Computed values

Zr₂CoNi in P2₁/m | DFT (r2SCAN) | field gradient Vzz (Co): 5.92 ×10²¹ V/m² | field gradient's asymmetry (Co): 0.75 | quadrupole coupling size (Co): 60.1 MHz | highest NQR line (Co): 12.1 MHz | field gradient Vzz (Ni): 3.75 ×10²¹ V/m² | field gradient's asymmetry (Ni): 0.35
Sc₃Co₈Sn in P3m1 | DFT (r2SCAN) | field gradient Vzz (Sn): 0.77 ×10²¹ V/m² | field gradient's asymmetry (Sn): 0.66
ScWO4 in Cmmm | r²SCAN+U | field gradient Vzz (Sc): 2.02 ×10²¹ V/m² | field gradient's asymmetry (Sc): 0.10 | quadrupole coupling size (Sc): 10.7 MHz | highest NQR line (Sc): 2.30 MHz | field gradient Vzz (W): 18.4 ×10²¹ V/m² | field gradient's asymmetry (W): 0.01
CaCd₂Sb₂ in P3̄m1 | r²SCAN+rVV10 | field gradient Vzz (Ca): 0.39 ×10²¹ V/m² | field gradient's asymmetry (Ca): 0.00 | quadrupole coupling size (Ca): 0.382 MHz | highest NQR line (Ca): 0.082 MHz | field gradient Vzz (Cd): 0.72 ×10²¹ V/m² | field gradient's asymmetry (Cd): 0.00
Ba₂AgTeO₆ in I4/m | DFT (r2SCAN) | field gradient Vzz (Ag): -8.16 ×10²¹ V/m² | field gradient's asymmetry (Ag): 0.02 | field gradient Vzz (Ba): -5.89 ×10²¹ V/m² | field gradient's asymmetry (Ba): 0.02 | quadrupole coupling size (Ba): 33.6 MHz | highest NQR line (Ba): 16.8 MHz
LaCu₃O₄ in Pm3̄n | r²SCAN+U | field gradient Vzz (La): 0.00 ×10²¹ V/m² | field gradient Vzz (Cu): 3.56 ×10²¹ V/m² | field gradient's asymmetry (Cu): 0.00 | quadrupole coupling size (Cu): 18.9 MHz | highest NQR line (Cu): 9.47 MHz | field gradient Vzz (O): -8.11 ×10²¹ V/m²
ZrTi4S8 in R-3m | DFT (r2SCAN) | field gradient Vzz (Zr): 1.53 ×10²¹ V/m² | field gradient's asymmetry (Zr): 0.00 | quadrupole coupling size (Zr): 6.50 MHz | highest NQR line (Zr): 1.95 MHz
MnRh5Zn4 in P4/mmm | DFT (r2SCAN) | field gradient Vzz (Mn): -0.22 ×10²¹ V/m² | field gradient's asymmetry (Mn): 0.79 | quadrupole coupling size (Mn): 1.72 MHz | highest NQR line (Mn): 0.471 MHz